DFT results

compound & space group & theory & remark & result & measured \\
\hline
Ba3 Ir2 O9 & R-3c & r²SCAN+rVV10 & - & largest site-resolved magnetic moment 0.94 Bohr magnetons; saturation magnetisation μ_0M_s 0.00 T; FM stabilisation energy against the most favourable competing order -84 meV per magnetic atom & - \\
As1 Mn1 & F-43m & r2SCAN meta-GGA & - & largest site-resolved magnetic moment 3.93 Bohr magnetons; saturation magnetisation μ_0M_s 1.00 T; absolute value of the spin polarization at EF 100 %; FM stabilisation energy against the most favourable competing order 65 meV per magnetic atom & As1 Mn1 (NiAs type, P63/mmc): ordered moment 3.5 μB (powder, for Mn, 130 K, magnetic form factor extrapolated to zero scattering vector, neutron diffraction); As1 Mn1 (P63/mmc): saturation magnetisation 1.09 T (0 K) \\
Al15 Ge16 Ni1 O48 & C2 & r2SCAN meta-GGA & - & largest site-resolved magnetic moment 0.85 Bohr magnetons; saturation magnetisation μ_0M_s 0.01 T; FM stabilisation energy against the most favourable competing order 486 meV per magnetic atom & - \\
Al1 Ga2 Mn5 & I4/mmm & r2SCAN meta-GGA & - & largest site-resolved magnetic moment 3.81 Bohr magnetons; saturation magnetisation μ_0M_s 0.00 T; absolute value of the spin polarization at EF 0.00 %; FM stabilisation energy against the most favourable competing order -67 meV per magnetic atom & - \\
hexagonal close-packed Pd & - & r2SCAN meta-GGA & - & largest site-resolved magnetic moment 0.44 Bohr magnetons; saturation magnetisation μ_0M_s 0.33 T; absolute value of the spin polarization at EF 82 %; FM stabilisation energy against the most favourable competing order 15 meV per magnetic atom & - \\
Mn1 N1 & P4/mmm & r2SCAN meta-GGA & - & largest site-resolved magnetic moment 3.32 Bohr magnetons; saturation magnetisation μ_0M_s 0.08 T; absolute value of the spin polarization at EF 1 %; FM stabilisation energy against the most favourable competing order -121 meV per magnetic atom & Mn1 N1 (θ, tetragonally distorted rocksalt, I4/mmm): ordered moment 3.3 μB (for Mn, 298 K, neutron powder diffraction) \\
Bi1 K6 Sr1 & P4/nmm & r2SCAN meta-GGA & the magnetic order is undecided & largest site-resolved magnetic moment 0.04 Bohr magnetons; saturation magnetisation μ_0M_s 0.01 T; absolute value of the spin polarization at EF 7 % & - \\
Fe2TcGa & I4/mmm & r2SCAN meta-GGA & - & largest site-resolved magnetic moment 2.73 Bohr magnetons; saturation magnetisation μ_0M_s 0.00 T; absolute value of the spin polarization at EF 0.00 %; FM stabilisation energy against the most favourable competing order -65 meV per magnetic atom & - \\